r2SCAN run on BaMg2Si2 (P21/m) finished: per-atom electron population of the occupied Ba(5p) states = 6.0, EF-referenced center of mass of the occupied Ba 5p partial DOS = -13.53 eV, per-atom electron population of the occupied Si(3p) states = 4.0, EF-referenced center of mass of the occupied Si 3p partial DOS = -2.08 eV
r2SCAN+rVV10 run on C5H8NO4Tl (P2_1) finished: per-atom electron population of the occupied O(2p) states = 4.7, occupied O 2p band center relative to the valence band maximum = -3.34 eV, per-atom electron population of the occupied N(2p) states = 3.9, occupied N 2p band center relative to the valence band maximum = -7.80 eV, per-atom electron population of the occupied H(1s) states = 0.6, occupied H 1s band center relative to the valence band maximum = -6.19 eV
r2SCAN run on BaScMg4 (F-43m) finished: per-atom electron population of the occupied Ba(5p) states = 6.0, EF-referenced center of mass of the occupied Ba 5p partial DOS = -13.70 eV, per-atom electron population of the occupied Sc(3d) states = 1.9, EF-referenced center of mass of the occupied Sc 3d partial DOS = -0.67 eV
r2SCAN run on Pd7GeSb2 (I4/mmm) finished: per-atom electron population of the occupied Sb(5s) states = 1.6, EF-referenced center of mass of the occupied Sb 5s partial DOS = -10.31 eV, per-atom electron population of the occupied Sb(5p) states = 3.3, EF-referenced center of mass of the occupied Sb 5p partial DOS = -4.19 eV
r2SCAN+rVV10 run on Fr2MnTiS4 (Fddd) finished: per-atom electron population of the occupied Mn(3d) states = 5.3, occupied Mn 3d band center relative to the valence band maximum = -2.66 eV, per-atom electron population of the occupied Ti(3d) states = 2.7, per-atom electron population of the occupied S(3p) states = 4.9, occupied S 3p band center relative to the valence band maximum = -2.38 eV
r2SCAN run on MgNi2Ga (P4/mmm) finished: per-atom electron population of the occupied Ni(3d) states = 9.0, EF-referenced center of mass of the occupied Ni 3d partial DOS = -1.92 eV, per-atom electron population of the occupied Ga(4s) states = 1.2, EF-referenced center of mass of the occupied Ga 4s partial DOS = -7.51 eV, per-atom electron population of the occupied Ga(4p) states = 2.7, EF-referenced center of mass of the occupied Ga 4p partial DOS = -4.23 eV
r2SCAN+rVV10 run on C8H16Cl3N4S2Sb (P-1) finished: per-atom electron population of the occupied Cl(3p) states = 5.6, occupied Cl 3p band center relative to the valence band maximum = -1.88 eV
r2SCAN run on TiNbGe2Sb2 (P4mm) finished: per-atom electron population of the occupied Ge(4p) states = 2.8, EF-referenced center of mass of the occupied Ge 4p partial DOS = -3.76 eV, per-atom electron population of the occupied Sb(5s) states = 1.6, EF-referenced center of mass of the occupied Sb 5s partial DOS = -9.54 eV, per-atom electron population of the occupied Sb(5p) states = 3.4, EF-referenced center of mass of the occupied Sb 5p partial DOS = -3.26 eV
r2SCAN+rVV10 run on LaBiOTe2 (P4/nmm) finished: per-atom electron population of the occupied Bi(6p) states = 2.5, occupied Bi 6p band center relative to the valence band maximum = -3.41 eV, per-atom electron population of the occupied O(2p) states = 4.7, occupied O 2p band center relative to the valence band maximum = -3.01 eV, per-atom electron population of the occupied Te(5s) states = 1.8, occupied Te 5s band center relative to the valence band maximum = -10.32 eV
r2SCAN run on RbK3(SeO4)2 (P-3m1) finished: per-atom electron population of the occupied O(2p) states = 5.0, occupied O 2p band center relative to the valence band maximum = -1.64 eV
r2SCAN run on Ca2YPt2 (P4/mbm) finished: per-atom electron population of the occupied Y(4d) states = 2.1, EF-referenced center of mass of the occupied Y 4d partial DOS = -2.10 eV, per-atom electron population of the occupied Pt(5d) states = 9.3, EF-referenced center of mass of the occupied Pt 5d partial DOS = -3.16 eV
r2SCAN+rVV10 run on Zr2BiSb (P63/mmc) finished: per-atom electron population of the occupied Zr(4d) states = 3.2, EF-referenced center of mass of the occupied Zr 4d partial DOS = -2.45 eV, per-atom electron population of the occupied Bi(6s) states = 1.6, EF-referenced center of mass of the occupied Bi 6s partial DOS = -11.39 eV, per-atom electron population of the occupied Bi(6p) states = 3.6, EF-referenced center of mass of the occupied Bi 6p partial DOS = -2.96 eV
r2SCAN+U+rVV10 run on VO2Te (C2/m) finished: per-atom electron population of the occupied Te(5p) states = 3.7, EF-referenced center of mass of the occupied Te 5p partial DOS = -2.81 eV
r2SCAN run on Ti9C2N4 (P-3c1) finished: per-atom electron population of the occupied Ti(3d) states = 2.7, EF-referenced center of mass of the occupied Ti 3d partial DOS = -2.32 eV, per-atom electron population of the occupied C(2p) states = 3.4, EF-referenced center of mass of the occupied C 2p partial DOS = -3.46 eV, per-atom electron population of the occupied N(2p) states = 4.2, EF-referenced center of mass of the occupied N 2p partial DOS = -5.01 eV
r2SCAN+U run on MnHPO3 (P2_1/c) finished: per-atom electron population of the occupied Mn(3d) states = 5.2, occupied Mn 3d band center relative to the valence band maximum = -2.14 eV, per-atom electron population of the occupied H(1s) states = 1.1, occupied H 1s band center relative to the valence band maximum = -5.01 eV, per-atom electron population of the occupied P(3p) states = 1.4, occupied P 3p band center relative to the valence band maximum = -6.40 eV
r2SCAN run on CaGa3(BO3)4 (R32) finished: per-atom electron population of the occupied Ga(4s) states = 0.5, EF-referenced center of mass of the occupied Ga 4s partial DOS = -6.70 eV, per-atom electron population of the occupied Ga(4p) states = 0.8, EF-referenced center of mass of the occupied Ga 4p partial DOS = -4.50 eV, per-atom electron population of the occupied B(2p) states = 1.0, EF-referenced center of mass of the occupied B 2p partial DOS = -4.40 eV
r2SCAN+rVV10 run on AuInS2 (I-42m) finished: per-atom electron population of the occupied Au(5d) states = 9.5, occupied Au 5d band center relative to the valence band maximum = -3.01 eV, per-atom electron population of the occupied In(5s) states = 1.0, occupied In 5s band center relative to the valence band maximum = -6.05 eV, per-atom electron population of the occupied In(5p) states = 1.6, per-atom electron population of the occupied S(3p) states = 4.6
r2SCAN run on Fe4RhIr3 (Pmmm) finished: per-atom electron population of the occupied Fe(3d) states = 6.4, EF-referenced center of mass of the occupied Fe 3d partial DOS = -4.19 eV, per-atom electron population of the occupied Rh(4d) states = 8.4, EF-referenced center of mass of the occupied Rh 4d partial DOS = -3.30 eV, per-atom electron population of the occupied Ir(5d) states = 8.1, EF-referenced center of mass of the occupied Ir 5d partial DOS = -3.76 eV
r2SCAN run on LaIr3Sn2 (P6/mmm) finished: per-atom electron population of the occupied La(5d) states = 2.0, EF-referenced center of mass of the occupied La 5d partial DOS = -2.67 eV, per-atom electron population of the occupied La(4f) states = 0.2, EF-referenced center of mass of the occupied La 4f partial DOS = -1.78 eV, per-atom electron population of the occupied Ir(5d) states = 8.1, EF-referenced center of mass of the occupied Ir 5d partial DOS = -2.59 eV
r2SCAN run on DyAl3 (P63/mmc) finished: per-atom electron population of the occupied Dy(5d) states = 2.7, EF-referenced center of mass of the occupied Dy 5d partial DOS = -2.46 eV, per-atom electron population of the occupied Al(3p) states = 2.0, EF-referenced center of mass of the occupied Al 3p partial DOS = -3.29 eV
r2SCAN run on ThH2Se (Pmmn) finished: per-atom electron population of the occupied Th(6d) states = 2.3, per-atom electron population of the occupied Th(5f) states = 0.6, occupied Th 5f band center relative to the valence band maximum = -1.90 eV, per-atom electron population of the occupied H(1s) states = 1.0, occupied H 1s band center relative to the valence band maximum = -3.51 eV, per-atom electron population of the occupied Se(4p) states = 4.5
r2SCAN run on YNi4As (Cmmm) finished: per-atom electron population of the occupied Y(4d) states = 2.3, EF-referenced center of mass of the occupied Y 4d partial DOS = -2.92 eV, per-atom electron population of the occupied Ni(3d) states = 8.9, EF-referenced center of mass of the occupied Ni 3d partial DOS = -1.99 eV, per-atom electron population of the occupied As(4s) states = 1.6, EF-referenced center of mass of the occupied As 4s partial DOS = -12.80 eV
r2SCAN run on Ti3Cu2Ga4 (C2/m) finished: per-atom electron population of the occupied Ga(4p) states = 2.6, EF-referenced center of mass of the occupied Ga 4p partial DOS = -3.40 eV
r2SCAN run on Na3Mn2TiSe6 (C2/m) finished: per-atom electron population of the occupied Mn(3d) states = 5.3, EF-referenced center of mass of the occupied Mn 3d partial DOS = -3.27 eV, per-atom electron population of the occupied Ti(3d) states = 2.5, EF-referenced center of mass of the occupied Ti 3d partial DOS = -2.94 eV, per-atom electron population of the occupied Se(4p) states = 4.9, EF-referenced center of mass of the occupied Se 4p partial DOS = -2.81 eV